Computed values

According to r2SCAN, GeMgPt₅ [P4/mmm] has an energy above hull of 0.0 meV/atom, a cohesive energy of 5.40 eV/atom, a states at Fermi level of 0.60 per eV per atom, an unenhanced Sommerfeld coefficient of 9.87 mJ/(mol K²), a density of 16.06 g/cm³ and a formation energy with spin-orbit coupling of -0.510 eV/atom.